Calculated properties

[PBE+D3(BJ)] GaInPSb (space group R3m, no. 160): conventional cell volume (hexagonal axes) = 328.2 Å³, number of formula units Z = 3
[PBEsol+D3] OF2 (space group I41/amd): conventional cell volume (24 atoms) = 343.5 Å³, volume per atom = 14.31 Å³
[r2SCAN] CoFe₂B₂ (space group P4/mbm, no. 127): conventional cell volume (Z = 2) = 86.70 Å³
[r2SCAN] NiFeCaAs₂ (space group I4̄m2, no. 119): conventional cell volume (Z = 2) = 173.8 Å³